At the DFT (r2SCAN) level, the (2 2 1) A15 V$_3$Co surface (non-spin-polarized) shows an E$_{vac}$ − E$_F$ of 3.9 eV. According to hybrid DFT (HSE06), chromium(II) oxide (CrO) (space group #131) has a V/N of 12 Å³/atom. At the hybrid DFT (HSE06) level, Zn$_6$S$_5$Te (space group #8) (uniaxial strain ε = +2% along [010]) shows a lattice constant a of 20.22 Å, a unit cell dimension b of 4.004 Å, a lattice constant c of 6.740 Å, a theoretical density of 4.372 g/cc, an average nearest-neighbour interatomic distance of 2.370 Å and a min. Zn–1NN distance of 2.321 Å. At the DFT (r2SCAN) level, Pu(BH$_4$)$_2$ (space group #166) shows a site-projected magnetic moment of Pu of 5.02 μ_B.